Formula & Space group & Case & Functional & Remark & Result \\
\hline
LaPtAs & P63/mmc & - & r2SCAN meta-GGA & - & field gradient Vzz (La) -1.30 ×10²¹ V/m²; field gradient's asymmetry (La) 0.00; quadrupole coupling size (La) 6.46 MHz; highest NQR line (La) 1.38 MHz; field gradient Vzz (As) -12.7 ×10²¹ V/m²; field gradient's asymmetry (As) 0.00 \\
AuAg₂Se₂ & C2/m & - & DFT-LDA & doubtful: it includes the strain energy of another functional's geometry & energy of formation 0.15 eV per atom \\
Pd2Sb & Cmc21 & - & r2SCAN meta-GGA & - & resistivity times mean free path along worst axis 30.1 ×10⁻¹⁶ Ω m² \\
Ga₀.₈₇₅Fe₀.₁₂₅As & F4̄3m & disordered solid solution & r2SCAN meta-GGA & HSE06's gap comes out narrower than the semilocal one, so one of them is wrong & energy of formation -0.36 eV per atom \\